Simulation summary

At the isotropic Eliashberg theory in r2SCAN level, Zr<sub>6</sub>C<sub>5</sub> (space group C2/m, #12) shows an isotropic Eliashberg T<sub>c</sub> (r2SCAN) of 0.0 K.
At the isotropic Eliashberg theory in r2SCAN level, Ti<sub>4</sub>ZnSi<sub>2</sub>B<sub>4</sub> (space group Cmmm, #65) shows an isotropic Eliashberg T<sub>c</sub> (r2SCAN) of 0.0 K.